formula, theory, remark, result, expt.
film of BN(110) [F4̄3m] on LaAlO₃(110) [Pm3̄m], r2SCAN+rVV10 with HSE06 band edges, -, valence-band offset (film minus the substrate) 1.62 eV; conduction-band offset (film minus the substrate) 2.54 eV, -
film of MoS₂(0001) [P6₃/mmc] on SrMg₂Bi₂(0001) [P3̄m1], r2SCAN+rVV10 with HSE06 band edges, -, valence-band offset (film minus the substrate) -1.63 eV; conduction-band offset (film minus the substrate) -0.749 eV, -
P63mc CdS(10-10) on Fm-3m LiI(100), r2SCAN+rVV10 with HSE06 band edges, -, valence-band offset (film minus the substrate) -0.24 eV; conduction-band offset (film minus the substrate) -3.01 eV, -
film of InSe(0001) [P6₃/mmc] on SrZrN₂(101̄4) [R3̄m], r2SCAN+rVV10 with HSE06 band edges, -, valence-band offset (film minus the substrate) -1.18 eV; conduction-band offset (film minus the substrate) -1.20 eV, -
I4/mmm Ca4P2O(001) on P41212 SiO2(001), r2SCAN+rVV10 with HSE06 band edges, -, valence-band offset (film minus the substrate) 4.62 eV; conduction-band offset (film minus the substrate) -0.905 eV, -
film of Si₃N₄(101̄0) [P6₃/m] on BN(0001) [P6₃/mmc], r2SCAN+rVV10 with HSE06 band edges, -, valence-band offset (film minus the substrate) 0.474 eV; conduction-band offset (film minus the substrate) 0.748 eV, -
Fd-3m ZnGa2O4(100) on I-42d CdSnAs2(100), r2SCAN+rVV10 with HSE06 band edges, -, valence-band offset (film minus the substrate) -2.98 eV; conduction-band offset (film minus the substrate) 1.25 eV, -
film of SrBi₂Ta₂O₉(100) [Cmc2₁] on Ca₃Ti₂O₇(100) [Cmc2₁], r2SCAN+rVV10 with HSE06 band edges, -, valence-band offset (film minus the substrate) -0.07 eV; conduction-band offset (film minus the substrate) -0.36 eV, -
film of GeTe(112̄0) [R3m] on Sc₂S₃(001) [Fddd], r2SCAN+rVV10 with HSE06 band edges, -, valence-band offset (film minus the substrate) 1.40 eV, -
Fm-3m CaSe(100) on R-3m KHoS2(10-14), r2SCAN+rVV10 with HSE06 band edges, 4f levels left out, valence-band offset (film minus the substrate) 0.644 eV; conduction-band offset (film minus the substrate) 0.311 eV, -
Pnma SrIn2O4(001) on R-3m AgInO2(01-12), r2SCAN+rVV10 with HSE06 band edges, -, valence-band offset (film minus the substrate) -0.75 eV; conduction-band offset (film minus the substrate) 1.12 eV, -
C2/c Ta2O5(100) on P63/mmc Na3Sb(10-10), r2SCAN+rVV10 with HSE06 band edges, -, valence-band offset (film minus the substrate) -4.11 eV; conduction-band offset (film minus the substrate) -0.31 eV, -
film of GaN(112̄0) [P6₃mc] on Ga₂O₃(011̄2) [R3̄c], r2SCAN+rVV10 with HSE06 band edges, -, valence-band offset (film minus the substrate) 1.57 eV; conduction-band offset (film minus the substrate) 0.135 eV, "the interface of Ga2O3 with GaN: conduction band offset 0.1 eV (in size, 298 K, beta-Ga2O3 formed by thermal oxidation of GaN); the interface of GaN with Ga2O3: valence band offset 1 eV (GaN's edge is the higher, electron-beam evaporated Ga2O3, XPS)"
film of ScF₃(100) [Pm3̄m] on BaSnO₃(100) [Pm3̄m], r2SCAN+rVV10 with HSE06 band edges, -, valence-band offset (film minus the substrate) -5.85 eV; conduction-band offset (film minus the substrate) 0.355 eV, -
film of KNdS₂(101̄4) [R3̄m] on InP(110) [F4̄3m], r2SCAN+rVV10 with HSE06 band edges, 4f levels left out, valence-band offset (film minus the substrate) -1.15 eV; conduction-band offset (film minus the substrate) 0.543 eV, -
"P-3m1 MgI2(0001) on P21 Te2O5(10-1), fit 2", r2SCAN+rVV10 with HSE06 band edges, -, valence-band offset (film minus the substrate) 1.64 eV; conduction-band offset (film minus the substrate) 2.44 eV, -
Pnma LaAsTe(101) on P4/nmm NaMgAs(001), r2SCAN+rVV10 with HSE06 band edges, -, valence-band offset (film minus the substrate) -0.119 eV; conduction-band offset (film minus the substrate) -1.42 eV, -
Ama2 Sr2GeSe4(010) on Pnma Sr3GeO(100), r2SCAN+rVV10 with HSE06 band edges, -, valence-band offset (film minus the substrate) -2.56 eV; conduction-band offset (film minus the substrate) -0.59 eV, -
Pmn21 Cu2CdSiSe4(110) on I41/amd GdVO4(110), r2SCAN+rVV10 with HSE06 band edges, 4f levels left out, valence-band offset (film minus the substrate) 3.41 eV; conduction-band offset (film minus the substrate) 0.52 eV, -
film of LiF(100) [Fm3̄m] on Al₂O₃(100) [C2/m], r2SCAN+rVV10 with HSE06 band edges, -, valence-band offset (film minus the substrate) -2.77 eV; conduction-band offset (film minus the substrate) 2.44 eV, -
"film of CaO(100) [Fm3̄m] on Si(111) [Fd3̄m], coincidence cell 3", r2SCAN+rVV10 with HSE06 band edges, -, valence-band offset (film minus the substrate) -3.71 eV; conduction-band offset (film minus the substrate) 0.486 eV, -
film of CaCrO₄(100) [I4₁/amd] on GaGeTe(0001) [R3̄m], r2SCAN+rVV10 with HSE06 band edges, -, valence-band offset (film minus the substrate) -3.52 eV; conduction-band offset (film minus the substrate) -0.77 eV, -
"P63mc ZnO(11-20) on C2/m As2Te3(001), fit 2", r2SCAN+rVV10 with HSE06 band edges, -, valence-band offset (film minus the substrate) -1.79 eV; conduction-band offset (film minus the substrate) 0.0709 eV, -
film of NdOCl(001) [P4/nmm] on CaMg₂Bi₂(0001) [P3̄m1], r2SCAN+rVV10 with HSE06 band edges, 4f levels left out, valence-band offset (film minus the substrate) -5.23 eV, -
Pnma Sb2S3(100) on Pnma MoO3(100), r2SCAN+rVV10 with HSE06 band edges, -, valence-band offset (film minus the substrate) 2.87 eV; conduction-band offset (film minus the substrate) 1.45 eV, -
film of In₂Se₃(101̄0) [P6₁] on Ag₃PS₄(010) [Pmn2₁], r2SCAN+rVV10 with HSE06 band edges, -, valence-band offset (film minus the substrate) -0.262 eV; conduction-band offset (film minus the substrate) -0.693 eV, -
film of Bi₂O₂Se(112) [I4/mmm] on Sr₂ZnN₂(110) [I4/mmm], r2SCAN+rVV10 with HSE06 band edges, -, valence-band offset (film minus the substrate) -0.48 eV, -
film of GaAs(110) [F4̄3m] on ZnSnP₂(110) [I4̄2d], r2SCAN+rVV10 with dielectric-dependent hybrid r2SCAN band edges, not checked against measurements, valence-band offset (film minus the substrate) 0.31 eV; conduction-band offset (film minus the substrate) -0.13 eV, "the interface of GaAs with ZnSnP2: valence band offset 0.13 eV (GaAs's edge is the higher, staggered gaps), conduction band offset 0.03 eV (in size, staggered gaps)"
F-43m GaN(110) on Fm-3m CeO2(110), r2SCAN+rVV10 with HSE06 band edges, -, valence-band offset (film minus the substrate) 1.41 eV; conduction-band offset (film minus the substrate) 0.937 eV, -
"film of MgGeP₂(110) [I4̄2d] on AgAlS₂(110) [I4̄2d], coincidence cell 3", r2SCAN+rVV10 with HSE06 band edges, this method missed its lab check, valence-band offset (film minus the substrate) 1.02 eV; conduction-band offset (film minus the substrate) -0.09 eV, -
film of BaS(100) [Fm3̄m] on FeSi(100) [P2₁3], r2SCAN+rVV10 with HSE06 band edges, -, valence-band offset (film minus the substrate) -1.13 eV; conduction-band offset (film minus the substrate) 0.481 eV, -
film of MoO₃(100) [Pnma] on MgO₂H₂(0001) [P3̄m1], r2SCAN+rVV10 with HSE06 band edges, -, valence-band offset (film minus the substrate) -1.38 eV; conduction-band offset (film minus the substrate) -4.72 eV, -